InCa2SbO6 (space group C2/m)
functional: r2SCAN shifted to the HSE06 gap
onset of direct absorption at 1 per μm: 4.19 eV
calculated onset above band gap: 0.33 eV
onset of direct absorption at 10 per μm: 4.89 eV
direct absorption at 589 nm: 0.00 per μm
efficiency of an ideal solar cell 0.5 μm thick by direct absorption: 0.0 %

Zr3Hf2Sc3 (space group Immm)
functional: r²SCAN
interband ε2 (0.5 eV): 79
interband ε2 (0.75 eV): 54
interband ε2 (1 eV): 43
interband ε2 (1.25 eV): 34
interband ε2 (1.5 eV): 26
interband ε2 (2 eV): 14